DFT results

r²SCAN predicts that LaCuGa₂Al (I-4m2) has a 5d orbital population per La atom (occupied states) of 2.2, a centroid of the occupied La 5d PDOS (E_F = 0) of -2.28 eV, a 4f orbital population per La atom (occupied states) of 0.1, a centroid of the occupied La 4f PDOS (E_F = 0) of -1.71 eV, a 3d orbital population per Cu atom (occupied states) of 9.7 and a centroid of the occupied Cu 3d PDOS (E_F = 0) of -3.12 eV. r²SCAN gives Sc₅NiIn₂ (Pbam) a 5p orbital population per In atom (occupied states) of 2.8 and a centroid of the occupied In 5p PDOS (E_F = 0) of -2.01 eV. r²SCAN predicts that Ag₅Au₃ (I-4m2) has a 4d orbital population per Ag atom (occupied states) of 9.9, a centroid of the occupied Ag 4d PDOS (E_F = 0) of -4.68 eV, a 5d orbital population per Au atom (occupied states) of 9.8 and a centroid of the occupied Au 5d PDOS (E_F = 0) of -4.30 eV. r²SCAN predicts that Bi₃ScCr₂O₁₂ (C2/c) has a 6s orbital population per Bi atom (occupied states) of 1.7, a barycentre of the filled part of the Bi 6s band referenced to the valence band edge E_v of -7.78 eV, a 6p orbital population per Bi atom (occupied states) of 1.2, a barycentre of the filled part of the Bi 6p band referenced to the valence band edge E_v of -3.60 eV, a 3d orbital population per Sc atom (occupied states) of 1.1 and a barycentre of the filled part of the Sc 3d band referenced to the valence band edge E_v of -2.57 eV. r²SCAN gives K3NaV2O7 (C2/m) a 3p orbital population per K atom (occupied states) of 6.0, a barycentre of the filled part of the K 3p band referenced to the valence band edge E_v of -11.39 eV, a 3d orbital population per V atom (occupied states) of 3.0, a barycentre of the filled part of the V 3d band referenced to the valence band edge E_v of -2.71 eV, a 2p orbital population per O atom (occupied states) of 4.9 and a barycentre of the filled part of the O 2p band referenced to the valence band edge E_v of -1.66 eV. r²SCAN predicts that MnAl (I4₁/amd) has a 3d orbital population per Mn atom (occupied states) of 5.8, a centroid of the occupied Mn 3d PDOS (E_F = 0) of -2.29 eV, a 3p orbital population per Al atom (occupied states) of 2.5 and a centroid of the occupied Al 3p PDOS (E_F = 0) of -3.54 eV. r²SCAN predicts that Tm₂NiSn₆ (Cmmm) has a 5d orbital population per Tm atom (occupied states) of 2.3, a centroid of the occupied Tm 5d PDOS (E_F = 0) of -2.39 eV, a 3d orbital population per Ni atom (occupied states) of 8.9, a centroid of the occupied Ni 3d PDOS (E_F = 0) of -2.13 eV, a 5s orbital population per Sn atom (occupied states) of 1.4 and a centroid of the occupied Sn 5s PDOS (E_F = 0) of -7.46 eV. r²SCAN gives La₁₄ScAl (P4/mmm) a 5d orbital population per La atom (occupied states) of 2.4, a centroid of the occupied La 5d PDOS (E_F = 0) of -0.93 eV, a 4f orbital population per La atom (occupied states) of 0.1, a centroid of the occupied La 4f PDOS (E_F = 0) of -0.60 eV, a 3d orbital population per Sc atom (occupied states) of 1.5 and a centroid of the occupied Sc 3d PDOS (E_F = 0) of -0.68 eV.